Simulation summary

Q: What does HSE06 give for cubic Ge$_5$SiN$_8$ [F$\bar{4}$3m] ((111) biaxial strain, ε = -0.75%)?
A: The computed band-gap energy is 3.32 eV.

Q: What does r²SCAN+rVV10 give for orthorhombic BiSrCl$_5$ [Pca2$_1$] (non-spin-polarized)?
A: The computed band-gap energy is 3.58 eV.

Task: estimate the r²SCAN+U result for trigonal NpBaNaCl$_6$ [P$\bar{3}$1c].
Answer: computed band-gap energy 2.89 eV

Q: What does HSEsol give for BaGa2Ge2O8 [P21/c]?
A: The computed band-gap energy is 5.37 eV.

Task: estimate the HSE06 result for tetragonal PbSnBe$_2$P$_4$ [I$\bar{4}$].
Answer: computed band-gap energy 0.85 eV

Task: estimate the HSE06 result for Cs3KCu2P2 [Pm].
Answer: computed band-gap energy 1.49 eV

Q: What does HSE06 give for a statistically disordered mixed crystal of (Ga$_{0.875}$Y$_{0.125}$)$_2$Se$_3$ [Cc] (remark: The cell didn't keep the structure that is given, since its atoms moved up to 1.1 Å from their sites, so its values are those of a distorted form)?
A: The computed band-gap energy is 2.09 eV.

Q: What does HSE06 give for hexagonal VAgS$_2$ [P$\bar{6}$m2]?
A: The computed band-gap energy is 0.42 eV.

Q: What does HISS give for Hf5TiRh8In2 [P2/m] (-2.4% biaxial strain in the (100) plane)?
A: The computed band-gap energy is 0.00 eV.

Task: estimate the HSE06 result for triclinic C$_{18}$H$_{12}$F$_4$MnN$_2$O$_6$ [P$\bar{1}$].
Answer: computed band-gap energy 2.83 eV

Q: What does HSE06+D3 give for monoclinic C$_8$H$_4$N$_2$ [P2$_1$/c] (P = 4.5 GPa)?
A: The computed band-gap energy is 3.69 eV.

Task: estimate the HSE06 result for CsSc(CO3)2 [C2/c, monoclinic].
Answer: computed band-gap energy 5.47 eV

Task: estimate the r²SCAN+rVV10 result for trigonal Au$_6$TlCs$_3$S$_5$ [P31m].
Answer: computed band-gap energy 2.49 eV

Task: estimate the r²SCAN+D3(BJ) result for the tetragonal Rb$_3$O$_4$F (100) surface [I4/mmm] (8.1 Å thick film).
Answer: computed band-gap energy 0.00 eV

Task: estimate the r²SCANh result for orthorhombic Zn$_2$CdCaS$_4$ [Amm2] (ε_[100] = +0.75%, uniaxial).
Answer: computed band-gap energy 2.81 eV

Q: What does HSE06 give for TlNdAg2S3 [Pnma] (remark: 4f levels left out)?
A: The computed band-gap energy is 2.35 eV.